SnHfPbBaO₆ in I4̄, tetragonal
functional: PBE
volume of the conventional unit cell: 286.3 Å³
number of atoms in the cell: 20

YSrNaI₆ in P3̄1c, trigonal
functional: PBE
cell volume V: 809.5 Å³
number of atoms in the cell: 18
volume per atom: 44.97 Å³

ZnIn2Te4 in I-42m
functional: PBE+D3(BJ)
unit cell volume: 472.7 Å³
number of atoms in the cell: 14

Al₂AuAgO₄ in P6̄m2, hexagonal
functional: MACE-MPA-0 (machine-learned potential)
unit cell volume: 92.27 Å³
number of formula units Z: 1

NiTaSi in Pnma, orthorhombic
functional: SevenNet-l3i5 (machine-learned potential)
volume of the conventional unit cell (Z = 4): 162.4 Å³

Sn₃IrCa₃ in C2/m, monoclinic
functional: r²SCAN
cell volume (28 atoms): 747.7 Å³

Sc2Ni in C2/m
functional: r²SCAN
volume of the unit cell (12 atoms): 230.8 Å³

MgZnW2O6 in R3
functional: r²SCAN
unit cell volume (hexagonal axes): 317.4 Å³
number of formula units Z: 3

V5Ag in Cmmm
functional: PET-OMAD-S (machine-learned potential)
unit cell volume: 162.5 Å³
number of atoms in the cell: 12

MnAgNaTe₂ in P3m1, trigonal
functional: r²SCAN+rVV10
conventional cell volume: 134.6 Å³
number of formula units Z: 1

TiSb₄ in Cmmm, orthorhombic
functional: rMS-RPBEl
cell volume V: 266.1 Å³
number of formula units Z: 2

RbNa₂PS₄ in I4̄2m, tetragonal
functional: PET-OMat-S (machine-learned potential)
volume of the conventional unit cell (Z = 2): 427.5 Å³